Calculated properties

Cd(SCN)2 (P21/c) | r2SCAN | M_tot per f.u. 0.00 μ_B
hexagonal IrRh₂PrB₂ (P6/mmm, hexagonal) | r2SCAN+rVV10 (remark: 4f moments left out) | total magnetic moment per formula unit 0.00 μB
HgNi7C32O32 (R3) | r2SCAN+rVV10 | magnetic moment per formula unit 0.00 μB
CsCl-type AgLa | r2SCAN | magnetic moment per formula unit 0.00 μB
cubic NbNS (P2₁3, cubic) | r2SCAN+rVV10 | total spin moment 0.00 μB/formula unit
triclinic MoNb₁₅Ni₈O₄₈ (P1, triclinic) | r2SCAN+U (remark: the magnetic order is undecided) | magnetic moment 7.00 μB per formula unit
orthorhombic NiTlSb₂O₈ (Immm, orthorhombic) | r2SCAN | net magnetic moment 0.00 μB/formula unit
tetragonal Mn₂Cu₂AsSb (P4mm, tetragonal) | PBE | total magnetic moment 0.21 μB/formula unit